DFT results

Q: What does DFT (r2SCAN) give for CaNiPdAs2 (I-4m2)?
A: The NN Ni–As separation is 2.45 Å, the NN Pd–As separation is 2.45 Å and the NN Ca–As separation is 3.22 Å.

Q: What does r²SCAN+rVV10 give for K2InCl3 (Pmmn)?
A: The NN In–Cl separation is 2.73 Å and the NN K–Cl separation is 3.09 Å.